DFT results

| compound | symmetry | method | result |
|---|---|---|---|
| orthorhombic LiV(HPO₄)₂ | P2₁2₁2, #18 | r²SCAN+U shifted to the HSE06 gap | n∞ 1.67; electronic dielectric constant 2.78; refractive index at 589 nm 1.69; zero-frequency electronic birefringence Δn(0) 0.102; birefringence (λ = 589 nm) 0.113; Abbe value 41 |
| rhombohedral Pb₄RhSb₃O₁₃ | R3m, #160 | r²SCAN shifted to the HSE06 gap | n∞ 2.31; electronic dielectric constant 5.35; refractive index at 589 nm 2.43; zero-frequency electronic birefringence Δn(0) 0.024; birefringence (λ = 589 nm) 0.039; photon energy at which the direct absorption coefficient reaches 1 μm⁻¹ 2.74 eV |
| monoclinic Ca(N₂H₄)₂(BH₄)₂ | C2/m, #12 | r²SCAN+rVV10 shifted to the HSE06 gap | n∞ 1.61; electronic dielectric constant 2.60; refractive index at 589 nm 1.63; zero-frequency electronic birefringence Δn(0) 0.043; birefringence (λ = 589 nm) 0.044; Abbe value 54 |
| rhombohedral CaRhF₆ | R3̄, #148 | r²SCAN shifted to the HSE06 gap | n∞ 1.64; electronic dielectric constant 2.68; refractive index at 589 nm 1.75; zero-frequency electronic birefringence Δn(0) 0.031; birefringence (λ = 589 nm) 0.088; photon energy at which the direct absorption coefficient reaches 1 μm⁻¹ 2.36 eV |
| triclinic Li₂Cu₅Si₄O₁₄ | P1̄, #2 | r²SCAN shifted to the HSE06 gap | n∞ 1.77; electronic dielectric constant 3.14; refractive index at 589 nm 1.81; zero-frequency electronic birefringence Δn(0) 0.142; birefringence (λ = 589 nm) 0.166; Abbe value 30 |
| monoclinic C₇H₇N₃O₂ | Pc, #7 | r²SCAN+rVV10 shifted to the HSE06 gap | n∞ 2.24; electronic dielectric constant 5.01; refractive index at 589 nm 3.65; zero-frequency electronic birefringence Δn(0) 1.073; birefringence (λ = 589 nm) 3.169; photon energy at which the direct absorption coefficient reaches 1 μm⁻¹ 2.15 eV |
| K3Tb3PaS8 | R-3m | r²SCAN+rVV10 shifted to the HSE06 gap | n∞ 2.11; electronic dielectric constant 4.44; refractive index at 589 nm 2.22; zero-frequency electronic birefringence Δn(0) 0.148; birefringence (λ = 589 nm) 0.274; photon energy at which the direct absorption coefficient reaches 1 μm⁻¹ 1.96 eV |
| monoclinic RbAcCuO₃ | C2/m, #12 | r²SCAN shifted to the HSE06 gap | n∞ 2.11; electronic dielectric constant 4.47; refractive index at 589 nm 2.28; zero-frequency electronic birefringence Δn(0) 0.658; birefringence (λ = 589 nm) 0.986; photon energy at which the direct absorption coefficient reaches 1 μm⁻¹ 3.27 eV |